Formula, Space group, Case, Functional, Density of states within about 0.2 eV of the Fermi energy [states/eV per atom], Energy relative to the unstrained structure [meV per atom], Mean in-plane stress σ∥ (positive = tensile) [GPa]
Cu₂Te (copper(I) telluride), "Cmcm, #63", +1% isotropic strain within the (010) plane, r2SCAN+D3(BJ), 0.403, 0.633, 0.440